DFT results

With optB86b-vdW, we obtain for D022 vanadium trialuminide (space group I4/mmm) a m_spin(V) of 0.00 μ_B.
Calculations on BaV6O11 (space group P63/mmc) with optB86b-vdW yield a m_spin(V) of 1.16 μ_B.